Computed values

r2SCAN+U shifted to the HSE06 gap run on F4FeMg [Cmmm] finished: photon energy hν at the 1 per micron onset of direct absorption = 4.95 eV, calculated onset energy in excess of the band gap Eg = 1.07 eV, photon energy hν at the 10 per micron onset of direct absorption = 8.51 eV, direct absorption coefficient at 589 nm = 0.00 per μm, theoretical maximum power conversion efficiency of a 0.5 μm thick solar cell from direct absorption = 0.0 %
r2SCAN+rVV10 shifted to the HSE06 gap run on C13H19AlCl2N2 [C2/c] finished: photon energy hν at the 1 per micron onset of direct absorption = 4.66 eV, calculated onset energy in excess of the band gap Eg = 0.00 eV, photon energy hν at the 10 per micron onset of direct absorption = 4.68 eV, direct absorption coefficient at 589 nm = 0.00 per μm, theoretical maximum power conversion efficiency of a 0.5 μm thick solar cell from direct absorption = 0.0 %